Simulation summary

## cubic YGaO3 [Pm-3m, #221]
PBEsol results
CBM effective mass: 0.48 mₑ

## Hf3ZrO8 [I-42m], +2% biaxial strain in the (001) plane
LDA results
CBM effective mass: 0.76 mₑ

## rhombohedral Sc(IO3)3 (scandium iodate) [R-3, #148]
r²SCAN+rVV10 results
CBM effective mass: 1.70 mₑ

## triclinic C3H5N9 [P-1, #2]
r²SCAN+D3(BJ) results
CBM effective mass: 2.34 mₑ

## rhombohedral ZrSeHBr [R3m, #160]
rev-vdW-DF2 results
CBM effective mass: 0.70 mₑ

## tetragonal Fr2GaF5 [P4/mmm, #123]
r²SCAN results
CBM effective mass: 0.50 mₑ

## rhombohedral Hf3Si4C7 [R3m, #160]
PBEsol results
remark: doubtful
CBM effective mass: 0.58 mₑ

## weberite-type Pr3NbO7
r²SCAN results
CBM effective mass: 2.80 mₑ

## ZnAlNO [Pca21]
r²SCAN results
CBM effective mass: 0.30 mₑ

## K2MgBeP2 [Ibam]
r²SCAN+rVV10 results
CBM effective mass: 0.47 mₑ

## tetragonal Sr2Sc2O5 [P4/mmm, #123]
r²SCAN results
CBM effective mass: 0.76 mₑ

## triclinic C8H8N2O4 [P-1, #2]
r²SCAN+rVV10 results
CBM effective mass: 2.80 mₑ